According to optB88-vdW, hcp Fe (#194) has a unit cell volume of 20.28 Å³ and a number of atoms in the cell of 2.
At the optB86b-vdW level, TaTi$_3$Si$_4$ (#47) shows a unit cell volume (8 atoms) of 118.6 Å³.